Computed values

Formula & Symmetry & Theory & Result \\
\hline
rhombohedral Au$_6$BaGa & R$\bar{3}$m & r²SCAN & plasma frequency 4.05 eV; rms Fermi velocity 7.82 ×10⁵ m/s; resistivity times mean free path 25.2 ×10⁻¹⁶ Ω m²; lowest plasma frequency 2.12 eV; highest plasma frequency 4.72 eV; resistivity times mean free path along best axis 18.7 ×10⁻¹⁶ Ω m² \\
tetragonal Ga$_7$La$_2$Pd & P$\bar{4}$m2 & r²SCAN & plasma frequency 3.48 eV; rms Fermi velocity 5.11 ×10⁵ m/s; resistivity times mean free path 22.3 ×10⁻¹⁶ Ω m²; lowest plasma frequency 2.49 eV; highest plasma frequency 3.88 eV; resistivity times mean free path along best axis 18.2 ×10⁻¹⁶ Ω m² \\
orthorhombic Ir$_6$RuW$_5$ & Immm & r²SCAN & plasma frequency 4.90 eV; rms Fermi velocity 5.07 ×10⁵ m/s; resistivity times mean free path 11.7 ×10⁻¹⁶ Ω m²; lowest plasma frequency 4.24 eV; highest plasma frequency 5.49 eV; resistivity times mean free path along best axis 9.30 ×10⁻¹⁶ Ω m² \\
rhombohedral Cu$_5$La$_2$Zn$_{12}$ & R$\bar{3}$m & r²SCAN & plasma frequency 4.12 eV; rms Fermi velocity 5.05 ×10⁵ m/s; resistivity times mean free path 16.0 ×10⁻¹⁶ Ω m²; lowest plasma frequency 3.82 eV; highest plasma frequency 4.65 eV; resistivity times mean free path along best axis 13.0 ×10⁻¹⁶ Ω m² \\
cubic Sc$_6$Se$_8$Y & Fm$\bar{3}$m & r²SCAN & plasma frequency 4.11 eV; rms Fermi velocity 5.55 ×10⁵ m/s; resistivity times mean free path 17.1 ×10⁻¹⁶ Ω m² \\
tetragonal Bi$_5$La$_8$Sn & I$\bar{4}$ & r²SCAN+rVV10 & plasma frequency 1.31 eV; rms Fermi velocity 1.92 ×10⁵ m/s; resistivity times mean free path 59.8 ×10⁻¹⁶ Ω m²; lowest plasma frequency 1.28 eV; highest plasma frequency 1.33 eV; resistivity times mean free path along best axis 58.9 ×10⁻¹⁶ Ω m² \\
tetragonal B$_2$Ru$_5$Ta$_2$W & P4/mbm & r²SCAN & plasma frequency 3.53 eV; rms Fermi velocity 5.24 ×10⁵ m/s; resistivity times mean free path 21.1 ×10⁻¹⁶ Ω m²; lowest plasma frequency 0.79 eV; highest plasma frequency 6.01 eV; resistivity times mean free path along best axis 7.30 ×10⁻¹⁶ Ω m² \\
tetragonal BiLa$_5$Te$_4$ & I4/mmm & r²SCAN+rVV10 & plasma frequency 4.21 eV; rms Fermi velocity 6.35 ×10⁵ m/s; resistivity times mean free path 18.4 ×10⁻¹⁶ Ω m²; lowest plasma frequency 3.91 eV; highest plasma frequency 4.34 eV; resistivity times mean free path along best axis 16.9 ×10⁻¹⁶ Ω m² \\